When InGaAs2 (110) covered by NbC is calculated with r2SCAN with HSE06 band edges (remark: this method failed a lab check: a barrier's change between two contacts on one III–V crystal; this method failed a lab check: a barrier's change between two nitrides or other such compounds on Si or Ge), the Schottky barrier to the conduction band is -0.25 eV and the Schottky barrier to the valence band is 0.77 eV. When Nb1 S4 Tc1 (Pm) is calculated with r2SCAN+rVV10, the valence band DOS mass is 1.0 m0, the Nv at 300 K is 2.5e+19 cm^-3 and the energy separation ΔE to the next valence band is 1.23 eV. When a (010)-oriented surface of ordered Sc0.6In0.2Ga0.2N (Imm2) (slab thickness = 4.5 Å) is calculated with HSE06 hybrid DFT, the computed smallest direct gap is 2.266 eV. When a magnesium atom occupying a sodium lattice site in I4 Na2 Pb1 (Cmmm) (defect formation energy minimized over growth conditions) is calculated with r2SCAN+rVV10 with HSE06 band edges (remark: further charges may be stable), the formation energy for EF in the middle of the band gap is 0.49 eV. We ran r2SCAN meta-GGA on Fe1 Ir1 Ti2 (P4/mmm) and found that its μ_0M_s is 0.17 T and its spin polarization at the Fermi level is 45 %. We ran r2SCAN+rVV10 on AlCrS3 (Cmc21) (at 600 K) and found that its v_median of heat carriers along the axis of largest κ is 2.8 km/s and its median lifetime of heat-carrying phonons along the direction of highest thermal conductivity is 11 ps. When Ac2 Li1 Pt4 Si3 (P-4m2) is calculated with r2SCAN meta-GGA, the energy width ΔE of the hyperbolic window is 0.00 eV and the mean imaginary dielectric constant ε₂ due to interband transitions at wavelengths of 800 to 2500 nm is 34. We ran r2SCAN meta-GGA on Sr2PdPtAl4 (Amm2) and found that its principal EFG component Vzz at the Pd site is 7.59 ×10²¹ V/m², its quadrupole asymmetry parameter for palladium is 0.01, its magnitude of e²qQ/h at the Pd site is 121 MHz and its frequency of the uppermost Pd NQR line is 36.4 MHz. We ran HSE06 hybrid DFT on In4Sn4Bi3Sb (P-43m) (at 2 GPa) (remark: doubtful) and found that its D(E) averaged from about 0.4 eV below to about 0.4 eV above EF is 0.235 states/eV per atom. When interstitial H in Ba2HfSe2S2 (I4/mmm) (in the growth that favours it most) is calculated with r2SCAN+rVV10 with HSE06 band edges, the formation energy at the VBM for charge state +1 is 0.03 eV and the formation energy at the VBM for charge state 0 is 1.43 eV. We ran PBEsol+DMFT on Ba1 N2 Ti1 (P4/nmm) (using the BaHfN2 cell parameters) and found that its largest screened d-shell local moment in the paramagnetic phase is 0.000 μ_B and its largest instantaneous d-electron local moment is 1.382 μ_B. When the Ga0.875In0.125N/Ga0.9375Al0.0625N heterojunction (substrate: GaN(0001)) is calculated with HSE06 + SOC, the CBM of Ga0.9375Al0.0625N relative to Ga0.875In0.125N is 0.410 eV, the computed band gap of Ga0.875In0.125N is 2.746 eV and the computed band gap of Ga0.9375Al0.0625N is 3.346 eV. We ran r2SCAN meta-GGA on YMgGaS4 (Imma) and found that its Bader volume averaged over Y sites is 13.9 Å^3, its Bader volume averaged over Mg sites is 5.8 Å^3, its Bader volume averaged over Ga sites is 13.1 Å^3 and its Bader volume averaged over S sites is 29.7 Å^3. We ran r2SCAN+D3(BJ) on In1 Pt1 V6 (Pm-3) and found that its enthalpy of formation is -0.19 eV per atom. When Al1 As1 O6 Sr2 (Fm-3m) (uniaxial strain ∥ [111]: +2%, transverse dimensions constant) is calculated with HSE06 hybrid DFT, the computed band gap Eg is 3.03 eV. We ran HSE06 hybrid DFT on the (010) surface of Ga3BNAs3 (Cm) (7.3 Å film) (remark: doubtful: it includes the strain energy of another functional's geometry) and found that its surface formation energy is 0.24 J/m^2.